[GGA-PBEsol] ordered TiSi0.5Ge0.5 in Pmmm: cell volume V = 59.45 Å³, number of atoms in the cell = 4